Simulation summary

* MgPtIn in F-43m: r2SCAN meta-GGA unit cell volume (Z = 4) 252.4 Å³, volume per atom 21.03 Å³
* monoclinic O2BrF in Cc: vdW-DF-cx unit cell volume (Z = 4) 234.3 Å³, volume per atom 14.64 Å³